Within r2SCAN+rVV10, K2AuI (P2_1/m, #11) is found to have an E_form of -0.94 eV atom⁻¹.
Within HSE06+BSE, KHgBiBr3Cl3 (P1, #1) is found to have an electron–hole binding energy of the lowest direct excitonic state of 0.887 eV, an EX (lowest bright state) of 2.897 eV and a refractive index n at 589 nm with electron-hole interaction of 2.217.
KSb4F13 (I-4, #82) was studied in r²SCAN, where its VB1–VB2 splitting equals 0.15 eV.
Pb3CrO6 (Cmc2_1, #36) was studied in r2SCAN+U, where its G equals 9 GPa and its Young's modulus E equals 26 GPa.